Simulation summary

compound	case	functional	max. power factor/τ (T = 300 K) [×10¹⁰ W/(m K² s)]	max. power factor/τ (T = 600 K) [×10¹⁰ W/(m K² s)]	max. power factor/τ (T = 900 K) [×10¹⁰ W/(m K² s)]
wolframite-type scandium tantalate	free carriers (electrons)	HSE06 with spin–orbit coupling	29	41	41